Simulation summary

rev-vdW-DF2 gives CrPSe4 (No. 12) a mean spacing of neighbouring layers of 6.329 angstrom.